| crystal | case | method | complex binding energy (Si(In)[+1] + H(i)[+1] → (Si(In)–H(i))[+2], > 0 is attractive) [eV] | complex binding energy (Si(In)[+1] + H(i)[+1] + 2 e⁻ → (Si(In)–H(i))[0], > 0 is attractive) [eV] |
|---|---|---|---|---|
| CuAu-type In0.5Ga0.5As | silicon at the indium position adjacent to interstitial hydrogen, modeled as an ordered alloy | HSE06 | -0.17 | 0.44 |